Simulation summary

When KMnW2O8 in P-1 is calculated with r2SCAN+U, the shear modulus is 17 GPa and the Young's modulus is 45 GPa.